Calculated properties

Calculations on K2OsO2Cl4 in I4/mmm, tetragonal with PBEsol yield a volume of the conventional unit cell (18 atoms) of 419.3 Å³.
Calculations on CsKCl2 in R-3m, rhombohedral with PBEsol yield a volume of the conventional unit cell (hexagonal axes) of 632.2 Å³ and a number of formula units Z of 3.
Calculations on Mg2CdZnTe4 in R3m, rhombohedral with PBEsol+D3(BJ) yield a volume of the conventional unit cell (hexagonal axes) of 744.6 Å³ and a number of formula units Z of 3.
Calculations on Ba2TiNbO5S in P4mm, tetragonal with r²SCAN yield a unit cell volume of 154.4 Å³ and a number of formula units Z of 1.
Calculations on AgAuAl2 in P4mm, tetragonal with PBEsol yield a volume of the unit cell of 65.35 Å³ and a number of atoms in the cell of 4.
Calculations on AlB2As3 in P3m1, trigonal with r²SCAN+rVV10 yield a conventional cell volume (Z = 2) of 206.3 Å³ and a volume per atom of 17.19 Å³.
Calculations on B2AsP in Pna21, orthorhombic with r²SCAN+rVV10 yield a unit cell volume (Z = 4) of 201.0 Å³ and a volume per atom of 12.56 Å³.
With r²SCAN+SOC, we obtain for Cd2SbI in I-42d, tetragonal a cell volume (Z = 4) of 608.9 Å³.
With r²SCAN+rVV10, we obtain for 1T-niobium(IV) selenide a unit cell volume of 66.26 Å³ and a number of formula units Z of 1.
With WC, we obtain for TaRu2RhAl2 in P4mm a cell volume (Z = 1) of 85.58 Å³ and a volume per atom of 14.26 Å³.
Calculations on copper tantalum telluride in P-43m, cubic with HSE06 yield a unit-cell volume of 218.8 Å³, a number of atoms in the cell of 8 and a volume per atom of 27.35 Å³.
Calculations on vacancy-ordered double perovskite cesium hexabromotellurate(IV) in Fm-3m, cubic with B3LYP yield a cell volume V of 1536 Å³ and a number of atoms in the cell of 36.
With PBEsol, we obtain for Ca4BiTe2Br in I4/mmm, tetragonal a unit cell volume (Z = 2) of 496.0 Å³.
Calculations on Sn2Mg3As2O2 in I4/mmm with MACE-MPA-0 (machine-learned potential) yield a cell volume V of 327.7 Å³ and a number of formula units Z of 2.
Calculations on Cu2SiS4 in I-42m with MACE-MPA-0 (machine-learned potential) (remark: doubtful: it relaxed to a cell whose proportions differ from the given one's by over 8%) yield a cell volume of 275.6 Å³ and a number of formula units Z of 2.
With r²SCAN+rVV10, we obtain for Ga2Sn2O5 in Cccm, orthorhombic a unit-cell volume of 1098 Å³ and a number of atoms in the cell of 72.
Calculations on BaTa6Re4As4 in P4/mmm, tetragonal with r²SCAN+rVV10 yield a volume of the unit cell (Z = 1) of 288.3 Å³.
Calculations on Ca2Au15In2 in R-3m, rhombohedral with r²SCAN yield a unit cell volume (hexagonal axes) of 1145 Å³ and a number of atoms in the cell of 57.
Calculations on BaMg2Au in Cmcm, orthorhombic with PBEsol yield a volume of the unit cell (Z = 4) of 433.9 Å³ and a volume per atom of 27.12 Å³.
With LDA, we obtain for ordered GaSe0.75S0.25 in P3m1, trigonal a unit cell volume (8 atoms) of 182.9 Å³.
Calculations on Sm6RuO12 in R-3 with r²SCAN yield a unit-cell volume (hexagonal axes) of 825.4 Å³, a number of atoms in the cell of 57 and a volume per atom of 14.48 Å³.
With PBEsol, we obtain for LiMo6S8 in R-3 a unit cell volume (hexagonal axes, Z = 3) of 790.2 Å³.
Calculations on In2SbI in P-6m2, hexagonal with LDA yield a unit cell volume (8 atoms) of 283.7 Å³.
Calculations on ordered Ba0.5Sr0.5RhGe in P4mm, tetragonal with r²SCAN+rVV10 yield a cell volume of 159.3 Å³, a number of atoms in the cell of 6 and a volume per atom of 26.55 Å³.
Calculations on Sr2LuFeO6 in Fm-3m, cubic with r²SCAN+U yield a unit cell volume (40 atoms) of 505.6 Å³.
Calculations on famatinite-type Cu3AsSe4 with r²SCAN yield a unit-cell volume of 342.2 Å³ and a number of atoms in the cell of 16.
Calculations on Zn2Si2Bi3Sb in P1, triclinic with SG4 yield a cell volume (Z = 1) of 233.4 Å³.
With r²SCAN+D3(BJ), we obtain for W2HfS5Te in P3m1, trigonal a unit cell volume (Z = 1) of 183.0 Å³.
With r²SCAN+rVV10, we obtain for CoSn3Te in P21, monoclinic a conventional cell volume of 243.3 Å³ and a number of atoms in the cell of 10.
With r²SCAN, we obtain for Ca6Sc2N2BiSb3 in C2, monoclinic a unit cell volume (28 atoms) of 688.2 Å³ and a volume per atom of 24.58 Å³.
With r²SCAN, we obtain for La2Pt3GaSn4 in P-4m2 a conventional cell volume of 229.9 Å³ and a number of formula units Z of 1.
Calculations on ordered ZnSn0.5Ge0.5P2 in I-4, tetragonal with r²SCAN+rVV10 yield a unit cell volume of 336.3 Å³ and a number of atoms in the cell of 16.